Simulation summary

Q: What does HSE06+D3 give for Al2Ga4Te3S3 (Cm)?
A: The volume of the unit cell (24 atoms) is 630.4 Å³.

Q: What does DFT-r2SCAN give for Ca3Ni2Ge4 (C2/m)?
A: The cell volume is 353.3 Å³ and the number of formula units Z is 2.

Task: estimate the DFT-r2SCAN result for La3Te4 (I-43d).
Answer: volume of the conventional unit cell (Z = 4) 917.6 Å³

Q: What does DFT-r2SCAN give for BaCl2·H2O (Pnma)?
A: The unit cell volume is 453.1 Å³, the number of atoms in the cell is 24 and the volume per atom is 18.88 Å³.

Q: What does DFT-PBE give for Ba2SnPbTi4O12 (Amm2)?
A: The conventional cell volume is 577.3 Å³, the number of atoms in the cell is 40 and the volume per atom is 14.43 Å³.

Q: What does HSE06+D3 give for Sn5Te6 (R-3m)?
A: The cell volume V (hexagonal axes) is 988.4 Å³ and the number of formula units Z is 3.

Q: What does DFT-HSE06 give for hexagonal lithium phosphide (P6_3/mmc)?
A: The unit cell volume is 115.1 Å³ and the number of formula units Z is 2.

Task: estimate the DFT-r2SCAN result for LaCo3 (R-3m).
Answer: volume of the unit cell (hexagonal axes, 24 atoms) 424.3 Å³

Task: estimate the r2SCAN+rVV10 result for TaW4Ru4 (I4/mmm).
Answer: volume of the unit cell 274.3 Å³, number of formula units Z 2 and volume per atom 15.24 Å³

Q: What does DFT-r2SCAN give for Li4GaAl3O8 (R-3m)?
A: The unit cell volume (hexagonal axes) is 394.1 Å³ and the number of formula units Z is 3.

Q: What does DFT (LDA) give for B4AsP3 (P-43m)?
A: The volume of the unit cell is 94.29 Å³, the number of atoms in the cell is 8 and the volume per atom is 11.79 Å³.

Task: estimate the WC result for NbRu2Al3 (P4/mmm).
Answer: unit cell volume (6 atoms) 86.62 Å³ and volume per atom 14.44 Å³

Task: estimate the PET-OMat-S+D3(BJ) (machine-learned potential) result for ε-indium monoselenide (P-6m2).
Answer: volume of the unit cell (8 atoms) 234.3 Å³ and volume per atom 29.29 Å³

Q: What does DFT-PBE give for TaW (Cmmm)?
A: The unit-cell volume (4 atoms) is 68.12 Å³ and the volume per atom is 17.03 Å³.

Task: estimate the PET-MAD-S 1.6 (machine-learned potential) result for Ga3PAsSb (Imm2).
Answer: volume of the conventional unit cell 285.6 Å³, number of formula units Z 2 and volume per atom 23.80 Å³

Q: What does r2SCAN+rVV10 give for RaSeS (P4/mmm)?
A: The cell volume V (Z = 2) is 192.1 Å³.

Task: estimate the DFT-PBE result for Al6As2PSb3 (Cm).
Answer: unit-cell volume (24 atoms) 629.3 Å³ and volume per atom 26.22 Å³

Q: What does DFT-r2SCAN give for In3AlGaPAs4 (C2)?
A: The cell volume is 1021 Å³, the number of formula units Z is 4 and the volume per atom is 25.53 Å³.

Q: What does SCAN give for Li6PAs (P-6m2)?
A: The conventional cell volume is 121.9 Å³, the number of formula units Z is 1 and the volume per atom is 15.24 Å³.

Task: estimate the HISS result for Hf2ZrC (C2/m).
Answer: conventional cell volume 148.6 Å³ and number of formula units Z 2

Task: estimate the MACE-MPA-0 (machine-learned potential) result for vanadium diphosphide (C2/m).
Answer: conventional cell volume (12 atoms) 162.6 Å³

Task: estimate the DFT-r2SCAN result for orthorhombic BaNi2P4.
Answer: volume of the conventional unit cell 245.6 Å³ and number of atoms in the cell 14

Q: What does r2SCAN+D3(BJ)-ATM give for Ba5Bi2O2 (C2/m)?
A: The volume of the unit cell is 620.6 Å³, the number of atoms in the cell is 18 and the volume per atom is 34.48 Å³.

Q: What does r2SCANh give for CdBeO2 (I-42d)?
A: The unit cell volume (Z = 4) is 164.3 Å³.